Task: estimate the r²SCAN result for NbNiIr (space group P63/mmc).
Answer: density of states at the Fermi energy including spin-orbit interaction 0.21 per eV per atom and E_coh with spin-orbit coupling 6.22 eV/atom

Q: What does r2SCAN+rVV10 give for triclinic C9H12N2O7S (space group P-1, #2)?
A: The calculated energy band gap is 3.22 eV.

Q: What does HSE give for nickel replacing strontium in tausonite (strontium titanate) (remark: The perfect crystal gains by a distortion that a defect or a carrier set off in another calculation, so it is probably unstable at 0 K, and these numbers are for the undistorted form)?
A: The zero-phonon transition energy for electron capture by the q = +1 defect is 2.20 eV and the lattice relaxation energy for electron capture by the +1 charge state is 1.91 eV.

Task: estimate the r2SCAN+rVV10 result for PbAcAgS3 (space group P21/m).
Answer: 5f orbital population per Ac atom (occupied states) 0.5, Ac 5f-band center vs. VBM (occupied states) -2.85 eV, 3p orbital population per S atom (occupied states) 4.7 and S 3p-band center vs. VBM (occupied states) -2.06 eV

Q: What does r²SCAN give for TlPb6BiNiSi6O21 (space group R3c) (temperature: 300)?
A: The fractional four-phonon contribution to the inverse lifetime of heat-carrying phonons at 300 K from Boltzmann transport theory at the r2SCAN level is 14.4 % and the cutoff MFP giving half of the total lattice thermal conductivity at 300 K by the BTE with the r2SCAN meta-GGA is 13.4 nm.

Q: What does r²SCAN give for orthorhombic Ca3Pd2Al3 (space group Pnma, #62)?
A: The mean atomic volume is 22.7 Å^3/atom.

Q: What does r²SCAN give for LiSrNb2O6F (space group I-4m2)?
A: The average Li Bader charge is 0.92 e, the average Sr Bader charge is 1.68 e, the average Nb Bader charge is 2.83 e, the average O Bader charge is -1.23 e and the average F Bader charge is -0.86 e.

Q: What does rMS-RPBEl give for trigonal AlAg2InO4 (space group P-3m1, #164)?
A: The E_f is -1.28 eV/atom.

Task: estimate the r²SCAN result for tetragonal Hf2FeCo (space group P4/mmm, #123).
Answer: L* 74, CIELAB a* -1, CIELAB b* (+ yellow, − blue) -3 and C* 3

Q: What does r2SCAN+rVV10 with HSE06 band edges give for P-3m1 TiSe2(0001) on Fm-3m PbSe(100) (remark: this method failed a lab check: a barrier's change between two metals on one substrate)?
A: The E_F − E_v at the interface is -0.173 eV.

Task: estimate the r²SCAN result for TiNbMo2Al12 (space group I4/mmm).
Answer: density of states within about 0.4 eV of the Fermi energy 0.334 states/eV per atom

Q: What does r2SCAN+rVV10 give for the (100) surface of double perovskite Ba2YBiO6 (space group Fm-3m)?
A: The surface semilocal EA is 2.12 eV and the VBM depth below vacuum (semi-local functional) is 5.02 eV.

Task: estimate the r2SCAN+rVV10 result for triclinic C22H15Cl2O6P (space group P1, #1).
Answer: energy above the ground-state hull 253 meV per atom, cohesion energy 5.24 eV/atom and ρ 1.56 g/cc

Q: What does HSE give for tetragonal ZnRhSi2 (space group P4/nmm, #129) (+4.5% axial strain along [010] at fixed cross-section)?
A: The density of states within about 0.2 eV of the Fermi energy is 0.268 states/eV per atom, the E(ε) − E(0) is 14.72 meV per atom and the uniaxial stress (tension positive) is 6.795 GPa.

Q: What does r2SCAN with HSE06 band edges give for carbon replacing nitrogen in beta-NaFeO2-type zinc germanium nitride (Wyckoff 4a, (x, y, z) = (0.1, 0.14, 0.39), μ_i fixed by the compound's decomposition products)?
A: The ΔH_f (E_F = E_VBM + E_g/2) is 2.42 eV.

Task: estimate the r²SCAN result for monoclinic Pt3CuSn (space group C2/c, #15).
Answer: shortest Pt–Cu distance 2.64 Å and shortest Pt–Sn distance 2.70 Å

Q: What does r²SCAN give for the (011) surface of Ca2NiSn6 (space group Amm2) (ending in half a plane of Sn over Sn and Ni)?
A: The workfunction is 4.25 eV.

Task: estimate the r²SCAN result for monoclinic Sr7AuGa16Te16Se16 (space group P2, #3).
Answer: bulk modulus B_0 28 GPa

Q: What does r2SCAN with HSE06 band edges give for fluorine replacing oxygen in orthorhombic KCa4(BO3)3 (space group Ama2, #40) (Wyckoff 4b, (x, y, z) = (0.25, 0.03, 0.59))?
A: The zero-phonon energy for hole capture at a centre of charge -1 is 4.79 eV, the relaxation energy for hole capture in charge state -1 is 2.79 eV, the mean phonon energy ħω for hole capture at q = -1 is 79 meV, the classical hole capture barrier (q = -1) is 0.36 eV, the luminescence band maximum for radiative capture of a hole by the defect with charge -1 is 1.99 eV and the emission FWHM at 300 K for hole capture in charge state -1 is 1.16 eV.

Task: estimate the GGA-PBEsol result for MgPb2S2Se (space group Immm) (remark: doubtful).
Answer: mean electronic dielectric constant ε_∞ 12.59 and static refractive index n(0) averaged over directions 3.549

Task: estimate the r²SCAN result for the (11-20) hexagonal KZnP surface (space group P-6m2, #187) (film 12.1 angstroms in thickness).
Answer: surface energy σ 0.58 J/m^2

Q: What does HSE06 + spin-orbit coupling give for monoclinic MgPtAu2O4 (space group P2/m, #10)?
A: The undoped electrical conductivity over relaxation time along the best-conducting direction at 600 K is 0.0075 ×10¹⁸ per Ω m s, the undoped electrical conductivity over relaxation time along the best-conducting direction at 900 K is 0.16 ×10¹⁸ per Ω m s, the σ/τ (no doping, second principal direction, T = 600 K) is 0.0033 ×10¹⁸ per Ω m s, the σ/τ (no doping, second principal direction, T = 900 K) is 0.067 ×10¹⁸ per Ω m s, the undoped electrical conductivity over relaxation time along the third principal axis at 600 K is 0.0017 ×10¹⁸ per Ω m s and the undoped electrical conductivity over relaxation time along the third principal axis at 900 K is 0.035 ×10¹⁸ per Ω m s.

Task: estimate the r²SCAN result for monoclinic NaRuO2 (space group C2/m, #12).
Answer: 4d-projected local density of states at the Fermi level per eV per ruthenium atom 0.37 and 2p-projected local density of states at the Fermi level per eV per oxygen atom 0.037

Q: What does HSE give for tetragonal Bi2InO4Cl (space group P4/mmm, #123)?
A: The calculated energy band gap is 2.56 eV.

Q: What does rVV10 give for a neutral S vacancy (site 7 of 7) in TiMo3S7Se (space group Pm) (24-atom cell)?
A: The density of states within about 0.4 eV of the Fermi energy is 0.447 states/eV per atom.

Task: estimate the r2SCAN with HSE06 band edges result for a dysprosium-on-germanium antisite defect in hexagonal Dy3CuGeSe7 (space group P6_3, #173) (remark: 4f levels left out).
Answer: E(0/-) - E_VBM 0.04 eV and E_CBM - E(0/-) 2.00 eV

Q: What does r²SCAN give for cubic Y3Ni6Ga2 (space group Im-3m, #229)?
A: The root-mean-square Fermi velocity is 0.22 ×10⁶ m/s, the logarithmic average phonon frequency ω_log is 16 meV, the root-mean-square phonon energy ħω_2 weighted by electron–phonon coupling is 17 meV, the EPC constant λ × second moment of the phonon energy ⟨ω²⟩ is 120 meV², the median phonon energy weighted by α²F(ω)/ω is 15 meV and the ħω_max is 33 meV.

Task: estimate the r2SCAN+rVV10 result for rhombohedral LaYTe2 (space group R-3m, #166).
Answer: density of states at the Fermi energy including spin-orbit interaction 0.60 per eV per atom

Task: estimate the r²SCAN result for Ba3Ag4Al2 (space group C2/m).
Answer: bulk resistivity times mean free path along the axis where the product is largest 48.3 ×10⁻¹⁶ Ω m²

Task: estimate the r2SCAN with HSE06 band edges result for magnesium replacing lanthanum in orthorhombic La3AlO6 (space group Cmc2_1, #36) (8b site (0.19, 0.39, 0.04), under growth conditions most favorable to the defect) (remark: further charges may be stable).
Answer: ΔH_f (E_F = E_VBM + E_g/2) 0.69 eV

Task: estimate the r2SCAN+rVV10 result for Fm-3m Al(110) on R-3m BaSiF6(11-20) (remark: this method failed a lab check: work of separation).
Answer: ideal work of separation (W_sep) 0.264 J/m^2

Q: What does r²SCAN give for trigonal Ba3Sc2WO9 (space group P-3m1, #164) (calculated at 300 K)?
A: The median heat-carrier MFP is 24 nm, the median group velocity v_g of the heat carriers is 2.9 km/s and the median phonon scattering time for heat-carrying modes is 9.0 ps.